Q: What does r²SCAN give for U2MoO7(PO4) [I-4m2]?
A: The cell volume is 612.0 Å³, the number of formula units Z is 2 and the volume per atom is 20.40 Å³.

Task: estimate the r²SCAN+D3(BJ) result for K2CdF2I2 [#123].
Answer: cell volume V 210.3 Å³, number of formula units Z 1 and volume per atom 30.04 Å³